Computed values

L12 ZrPt3 by r2SCAN => electron phonon coupling lambda 0.06, three lowest branches share of lambda 28 %, superconducting temperature 0.00 K, superconducting temperature anisotropic 0.00 K, Sommerfeld coefficient with phonon enhancement 1.2 mJ/(K² mol of formula units), states of both spins at Fermi level 0.12 per eV per atom